CaCu3Ir4O12 (space group Im-3)
functional: r2SCAN
TMF: 129 K
TCW: 66 K
width of the magnon spectrum: 296 meV

Sr3CoIrO6 (space group C2/c)
functional: r2SCAN+U
TMF: 107 K
TCW: 77 K

GdCd4O(BO3)3 (space group Cm)
functional: r2SCAN
TMF: 8.6 K
TCW: -8.6 K
width of the magnon spectrum: 0.64 meV
maximum magnon velocity: 0.34 km/s

CsFeScTe3 (space group P2_1/m)
functional: r2SCAN+rVV10
TMF: 603 K
TCW: 540 K
width of the magnon spectrum: 209 meV